Simulation summary

Ti3NbMo (space group C2/m, No. 12) by r²SCAN -> mean Bader basin volume (Ti) 13.8 Å³, mean Bader basin volume (Nb) 20.5 Å³, mean Bader basin volume (Mo) 22.6 Å³
Na2Ni3O5 (space group P-1, No. 2) by r2SCAN+U -> mean Bader basin volume (Na) 7.0 Å³, mean Bader basin volume (Ni) 8.3 Å³, mean Bader basin volume (O) 11.4 Å³
CaYAgSe2S (space group Cmcm, No. 63) by r²SCAN -> mean Bader basin volume (Ag) 19.5 Å³, mean Bader basin volume (Ca) 14.6 Å³, mean Bader basin volume (Y) 14.8 Å³, mean Bader basin volume (Se) 32.6 Å³, mean Bader basin volume (S) 26.5 Å³
stannite Cu2HgGeS4 (space group I-42m, No. 121) by r²SCAN -> mean Bader basin volume (Cu) 13.8 Å³, mean Bader basin volume (Hg) 23.6 Å³, mean Bader basin volume (Ge) 13.5 Å³, mean Bader basin volume (S) 23.6 Å³
Ba6AsP2Cl3 (space group C2/m, No. 12) by r2SCAN+rVV10 -> mean Bader basin volume (Ba) 29.9 Å³, mean Bader basin volume (As) 46.1 Å³, mean Bader basin volume (P) 43.2 Å³, mean Bader basin volume (Cl) 36.7 Å³
Ba6Rh2AsI3 (space group C2/m, No. 12) by r2SCAN+rVV10 -> mean Bader basin volume (Ba) 29.9 Å³, mean Bader basin volume (Rh) 39.2 Å³, mean Bader basin volume (As) 44.7 Å³, mean Bader basin volume (I) 52.9 Å³
Ca2PdSn2 (space group P4/mbm, No. 127) by r²SCAN -> mean Bader basin volume (Ca) 15.3 Å³, mean Bader basin volume (Pd) 29.7 Å³, mean Bader basin volume (Sn) 33.6 Å³
La5Sn (space group C2/m, No. 12) by r²SCAN -> mean Bader basin volume (La) 32.2 Å³, mean Bader basin volume (Sn) 41.2 Å³
Sr2CaZn2Ge2 (space group R-3m, No. 166) by r2SCAN+rVV10 -> mean Bader basin volume (Sr) 29.9 Å³, mean Bader basin volume (Ca) 14.4 Å³, mean Bader basin volume (Zn) 21.1 Å³, mean Bader basin volume (Ge) 31.7 Å³
IrPt2Ag (space group R-3m, No. 166) by r²SCAN -> mean Bader basin volume (Ir) 14.7 Å³, mean Bader basin volume (Pt) 16.0 Å³, mean Bader basin volume (Ag) 14.8 Å³
TaRhPt2 (space group Amm2) by r²SCAN -> mean Bader basin volume (Ta) 11.9 Å³, mean Bader basin volume (Rh) 15.0 Å³, mean Bader basin volume (Pt) 16.9 Å³
YRu4P12 (space group Im-3) by r²SCAN -> mean Bader basin volume (Y) 14.8 Å³, mean Bader basin volume (Ru) 15.1 Å³, mean Bader basin volume (P) 15.5 Å³